Simulation summary

CoZn2Cl6 [C2/c, monoclinic] | r2SCAN+U+rVV10 shifted to the HSE06 gap | index of refraction at 589 nm for light polarized 36° from the c-axis: 1.76 | b-axis refractive index at 589 nm: 1.77 | index of refraction at 13° to the a-axis for a wavelength of 589 nm: 1.79
NpYRb2S4 [P2/m, monoclinic] | r2SCAN+rVV10 shifted to the HSE06 gap | refractive index approximately perpendicular to (001) at a wavelength of 589 nm: 2.21 | index of refraction at 9° to the a-axis for a wavelength of 589 nm: 2.48 | b-axis refractive index at 589 nm: 2.77